Simulation summary

YMn2GeSi [No. 107] by r2SCAN -> unit cell volume 174.0 Å³, number of formula units Z 2